LiMn2Te4 in Fd-3m, no. 227 by SevenNet-0 (machine-learned potential) → cell volume V 1545 Å³, number of atoms in the cell 56, volume per atom 27.59 Å³
perovskite GdGaO3 by r²SCAN → unit-cell volume 225.2 Å³, number of atoms in the cell 20
AlB3N3As in R3m, no. 160 by HSE06 → unit cell volume (hexagonal axes) 212.6 Å³, number of atoms in the cell 24
RbLiZnO2 in I-4m2 by rMS-RPBEl → conventional cell volume (Z = 2) 150.6 Å³, volume per atom 15.06 Å³
Ta2MoO6 in P4_2/mnm, no. 136 by r²SCAN → unit cell volume (18 atoms) 213.1 Å³
Li7TaO6 in R3, no. 146 by MACE-MPA-0 (machine-learned potential) → cell volume V (hexagonal axes) 402.3 Å³, number of atoms in the cell 42, volume per atom 9.579 Å³
MgTiIrZn in F-43m, no. 216 by HSE06 → unit-cell volume 241.4 Å³, number of atoms in the cell 16
rhombohedral BaTiO3 in R3m by rigid-ion Morse (force field) (remark: doubtful) → volume of the conventional unit cell (hexagonal axes) 192.4 Å³, number of atoms in the cell 15
Ca2SSe in P-6m2, no. 187 by r²SCAN → unit-cell volume (4 atoms) 120.6 Å³
InGa5P6 in P31m, no. 157 by GFN1-xTB (tight binding) → volume of the conventional unit cell (Z = 1) 274.7 Å³
CdHgZn3S5 in R3m by Stillinger-Weber (force field) → unit cell volume (hexagonal axes) 652.3 Å³, number of formula units Z 3
α-CuInSe2 by PBE → unit cell volume (Z = 4) 407.6 Å³
In2Al2N3Sb in Pmm2, no. 25 by r2SCAN+rVV10+SOC → conventional cell volume 140.8 Å³, number of atoms in the cell 8, volume per atom 17.60 Å³
La8CoNi2Rh in P2/m, no. 10 by r²SCAN → unit-cell volume 369.2 Å³, number of formula units Z 1
Pt3In7 in Im-3m, no. 229 by PET-OMAD-S (machine-learned potential) → unit-cell volume (Z = 4) 843.0 Å³
Mg4IrAuSn2 in P-6m2, no. 187 by PBEsol → unit cell volume 158.3 Å³, number of formula units Z 1
Y4ScAlN6 in C2/m, no. 12 by PBEsol → conventional cell volume (24 atoms) 310.6 Å³
Al2SbP in I-42d, no. 122 by HSE06+D3 → unit cell volume 377.3 Å³, number of formula units Z 4
FeTe in P63/mmc by PBEsol → volume of the unit cell (4 atoms) 69.11 Å³, volume per atom 17.28 Å³
SrRhZn in P4/nmm, no. 129 by r2SCAN+rVV10 → unit cell volume 130.9 Å³, number of formula units Z 2
TiCo3Al2 in P4/mmm by PBEsol → volume of the unit cell 70.60 Å³, number of formula units Z 1, volume per atom 11.77 Å³
Fe4GaS8 in F-43m by PET-OMat-S (machine-learned potential) (remark: not the ground state) → unit-cell volume (52 atoms) 857.2 Å³, volume per atom 16.48 Å³
NaTl7S8O24F8 in Cm, no. 8 by HSE06 → volume of the unit cell (Z = 2) 1663 Å³
zinc-blende MgSe by PBEsol → volume of the conventional unit cell 209.2 Å³, number of atoms in the cell 8